We ran r²SCAN, for the best-conducting or the mean polarisation on LaSr2Te2Zn (#164) (wavelength: 633, thickness: 10) and found that its energy of the lowest-lying plasmon mode for the most conducting or the mean polarization is 2.09 eV.